crystal & space group & method & C24 [GPa] & C25 [GPa] & C26 [GPa] & C34 [GPa] & C35 [GPa] & C36 [GPa] \\
\hline
Ca4GeN4 & No. 2 & r2SCAN & 14.1 & 16.1 & 0.9 & -14.1 & -12.6 & -1.9 \\